r2SCAN predicts that the Y-Cu compound Y₆Cu₂₃ (Fm-3m, No. 225) has a unit cell volume of 1755 Å³ and a number of atoms in the cell of 116.